{"compound": "CuNi2MnN", "space_group": "P4/mmm", "method": "HSE06", "remark": "not the ground state", "net moment per formula unit [μB]": 5.08}
{"compound": "Ir9RuW2", "space_group": "P4/mmm", "method": "r²SCAN", "magnetic moment [μB/formula unit]": 0.00}
{"compound": "Mn2AgF6", "space_group": "P321", "method": "r²SCAN", "remark": "another spin order may be lower", "total spin moment [μB per formula unit]": 9.0}
{"compound": "AsFeO3", "space_group": "R3m", "method": "PBE", "total magnetic moment per formula unit [μB]": 0.00}
{"compound": "AlMn2P2", "space_group": "Cmmm", "method": "PBEsol", "remark": "another spin order may be lower", "magnetic moment per formula unit [μB]": 3.92}
{"compound": "IrY2O6", "space_group": "P212121", "method": "r²SCAN", "net magnetic moment [μB per formula unit]": 0.00}
{"compound": "RbCeO3H", "space_group": "Pmma", "method": "r²SCAN+rVV10", "total spin moment [μB/formula unit]": 0.00}
{"compound": "InAcLi2Se4", "space_group": "I-42m", "method": "r²SCAN", "net moment per formula unit [μB]": 0.00}
{"compound": "BeSiO3", "space_group": "Aem2", "method": "r²SCAN", "net moment [μB/formula unit]": 0.00}
{"compound": "AgNaSe", "space_group": "F-43m", "method": "r²SCAN", "magnetic moment per formula unit [μB]": 0.00}
{"compound": "HgKP", "space_group": "P63/mmc", "method": "HSEsol", "magnetic moment [μB per formula unit]": 0.00}
{"compound": "Fe4Ge", "space_group": "P-1", "method": "r²SCAN", "net moment per formula unit [μB]": 10.34}
{"compound": "Ba2CrUO6", "space_group": "Fm-3m", "method": "r²SCAN+U", "magnetic moment [μB per formula unit]": 0.00}
{"compound": "TiSrC", "space_group": "Pmmn", "method": "r²SCAN", "magnetic moment [μB/formula unit]": 0.00}
{"compound": "RhCa", "space_group": "Cmcm", "method": "r²SCAN", "remark": "the magnetic order is undecided", "net magnetic moment [μB per formula unit]": 0.00}
{"compound": "Ca2PdBr6", "space_group": "C2/m", "method": "r²SCAN+rVV10", "magnetic moment [μB/formula unit]": 0.00}
{"compound": "EuIrSn2", "space_group": "Cmcm", "method": "HISS", "remark": "other calculations of this phase find no net moment", "magnetic moment per formula unit [μB]": 7.06}
{"compound": "Y3CeK4S8", "space_group": "R-3m", "method": "r²SCAN+rVV10", "magnetic moment [μB/formula unit]": 1.00}
{"compound": "TiNa3Se3", "space_group": "C2/m", "method": "r²SCAN+rVV10", "total spin moment per formula unit [μB]": 0.00}
{"compound": "In2MnS2Se2", "space_group": "P1", "method": "TASK", "remark": "another spin order may be lower", "net magnetic moment per f.u. [Bohr magnetons]": 5.00}
{"compound": "Ir3OsHf4", "space_group": "Im-3m", "method": "r²SCAN", "magnetic moment [μB per formula unit]": 0.00}
{"compound": "MgBaB2O5", "space_group": "C2", "method": "r²SCAN+rVV10", "total spin moment per formula unit [μB]": 0.00}
{"compound": "alpha-manganese pyrovanadate", "space_group": "P-1", "method": "r²SCAN+U", "remark": "the magnetic order is undecided", "total magnetic moment [μB/formula unit]": 10.00}
{"compound": "Ga4Rh2O9", "space_group": "P-3c1", "method": "r²SCAN", "total spin moment per formula unit [μB]": 0.00}